DFT results

At the r2SCAN level, GdWO4Br (P-1) shows a centroid of the Gd-projected phonon DOS of 124 cm⁻¹, a centroid of the W-projected phonon DOS of 200 cm⁻¹, a centroid of the O-projected phonon DOS of 447 cm⁻¹ and a centroid of the Br-projected phonon DOS of 98 cm⁻¹.
According to r2SCAN, sodium phosphate dibasic (Na$_2$HPO$_4$) (P2$_1$/c, No. 14) has a centroid of the Na-projected phonon DOS of 187 cm⁻¹, a centroid of the H-projected phonon DOS of 1597 cm⁻¹, a centroid of the P-projected phonon DOS of 631 cm⁻¹ and a centroid of the O-projected phonon DOS of 489 cm⁻¹.